DFT results

compound  space group  theory  result
GaPO4  F-43m  r²SCAN  conventional cell volume (24 atoms) 447.8 Å³; volume per atom 18.66 Å³
orthorhombic Os₂ThP₂  Pnma, orthorhombic  r2SCAN+rVV10  unit cell volume (Z = 4) 329.4 Å³
triclinic Sn₁₃Fe₂  P1̄, triclinic  r²SCAN  cell volume 400.8 Å³; number of atoms in the cell 15
K2CuGaP2  Pmmn  r2SCAN+rVV10  unit cell volume (Z = 2) 278.8 Å³
cubic LaSeCl  F4̄3m, cubic  HSE  cell volume V 344.9 Å³; number of formula units Z 4
monoclinic ordered Hf₀.₅Zr₀.₅S₃  Pm, monoclinic  MACE-MPA-0+D3(BJ) (machine-learned potential)  unit-cell volume (8 atoms) 161.9 Å³
WMoSSe3  P3m1  PBE+D3(BJ)  unit cell volume 114.9 Å³; number of formula units Z 1
CrNi4Zn3  P4/mmm  r²SCAN  unit cell volume (8 atoms) 92.96 Å³; volume per atom 11.62 Å³
trigonal TaTi₃Ge₂  P3̄m1, trigonal  GGA-PBEsol  conventional cell volume (6 atoms) 92.84 Å³
tetragonal AuTi₃Sb₅  P4̄2₁m, tetragonal  r2SCAN+rVV10  unit-cell volume 1553 Å³; number of atoms in the cell 72
MgNpRuO6  P321  r²SCAN  cell volume (Z = 3) 315.1 Å³; volume per atom 11.67 Å³
orthorhombic Al₆Co  Cmcm, orthorhombic  r²SCAN  unit cell volume 410.2 Å³; number of formula units Z 4
tetragonal HfNb₂CN₂  I4/mmm, tetragonal  LDA  conventional cell volume (Z = 2) 129.9 Å³; volume per atom 10.83 Å³
triclinic TiFe₂La₂Ca₂KSbO₁₂  P1̄, triclinic  r²SCAN  unit cell volume 575.0 Å³; number of formula units Z 2
cubic Sn₂CsFrI₆  Fm3̄m, cubic  r2SCAN+rVV10  unit cell volume 1870 Å³; number of formula units Z 4
L12-ordered CoNi₃  -  HSE  cell volume V 44.26 Å³; number of atoms in the cell 4